{"formula": "tetragonal GaMnGe", "sg": "P4/nmm", "case": "+3.6% biaxial strain in the (001) plane, other dimensions held", "xc": "WC", "strain energy [meV atom⁻¹]": 32.40, "direction-averaged in-plane stress σip (positive for tension) [GPa]": 8.962}
{"formula": "Ba2Bi2O2S3", "sg": "C2/m", "case": "-2.25% biaxial strain in the (100) plane", "xc": "CHGNet 0.3.0 (machine-learned potential)", "strain energy [meV atom⁻¹]": 1.874, "direction-averaged in-plane stress σip (positive for tension) [GPa]": -0.523}
{"formula": "Fe3Ni", "sg": "P2/m", "case": "+1% uniaxial strain along [100]", "xc": "MEAM (force field)", "strain energy [meV atom⁻¹]": 1.024, "σ_uniaxial (tensile > 0) [GPa]": 2.782}
{"formula": "CsVCl3", "sg": "P63/mmc", "case": "+1% biaxial strain in the (0001) plane", "xc": "PET-OMat-S (machine-learned potential)", "strain energy [meV atom⁻¹]": 0.499, "direction-averaged in-plane stress σip (positive for tension) [GPa]": 0.267}
{"formula": "tetragonal Al4Ir5RuMo2", "sg": "I4/mmm", "case": "-1.6% uniaxial strain along [100]", "xc": "PET-MAD-S 1.6 (machine-learned potential)", "strain energy [meV atom⁻¹]": 3.361, "σ_uniaxial (tensile > 0) [GPa]": -4.869}
{"formula": "orthorhombic Mn2La2O5", "sg": "Pbam", "case": "+1.5% shear strain between [001] and [010]", "xc": "SevenNet-0 (machine-learned potential)", "strain energy [meV atom⁻¹]": 0.353, "shear stress τ [GPa]": 0.500}
{"formula": "PtCu3", "sg": "Pm-3m", "case": "+1% uniaxial strain along [110]", "xc": "PET-OMAD-S (machine-learned potential)", "strain energy [meV atom⁻¹]": 0.617, "σ_uniaxial (tensile > 0) [GPa]": 1.561}
{"formula": "rhombohedral GeSb2Te4", "sg": "R3m", "case": "+1.5% shear strain between [1-100] and [0001]", "xc": "r²SCAN+rVV10", "strain energy [meV atom⁻¹]": 0.310, "shear stress τ [GPa]": 0.223}
{"formula": "body-centered cubic Na", "case": "-2.25% biaxial strain in the (111) plane", "xc": "DFT-PBEsol", "remark": "doubtful: the k-mesh, or the interpolation on it, may be too coarse", "strain energy [meV atom⁻¹]": 1.438}
{"formula": "hexagonal SnCu3", "sg": "P63/mmc", "case": "-2.4% biaxial strain in the (11-20) plane", "xc": "PET-MAD-S 1.6 (machine-learned potential)", "strain energy [meV atom⁻¹]": 7.487, "direction-averaged in-plane stress σip (positive for tension) [GPa]": -3.624}
{"formula": "orthorhombic PdHf2N", "sg": "Cmcm", "case": "+2% uniaxial strain along [100]", "xc": "MACE-MPA-0 (machine-learned potential)", "strain energy [meV atom⁻¹]": 3.920, "σ_uniaxial (tensile > 0) [GPa]": 4.178}
{"formula": "HfSnSe4", "sg": "P-3m1", "case": "-1% biaxial strain in the (0001) plane", "xc": "optB88-vdW", "strain energy [meV atom⁻¹]": 2.178, "direction-averaged in-plane stress σip (positive for tension) [GPa]": -1.323}